DFT results

r2SCAN gives VFeSb (space group F-43m) (remark: the crystal is unstable) an energy needed to release solid antimony of -1.24 eV per Sb atom.